[HSE06] o-HfO2 (space group Pca2_1), Zr_Hf–Mg_Hf: binding energy E_b (Mg_Hf^{-2} + Zr_Hf^{0} -> (Mg_Hf–Zr_Hf)^{-2}, positive = bound) = 0.04 eV